Computed values

[r2SCAN] Mg5Zn4Al4 (I4/m): Zn 3d projected DOS at the Fermi level (states/eV per Zn atom) = 0.009, Al 3p projected DOS at the Fermi level (states/eV per Al atom) = 0.39